Calculations on Au3Zn2Sn2 (C2/m) with r2SCAN yield a convex hull distance ΔE_hull of 61 meV atom⁻¹, an energy of cohesion of 2.93 eV per atom, a density of states at the Fermi level of 0.32 per eV per atom, a γ_band of 5.25 mJ/(mol K²), a mass density of 11.16 g/cm³ and a formation energy per atom including spin-orbit coupling of -0.118 eV per atom.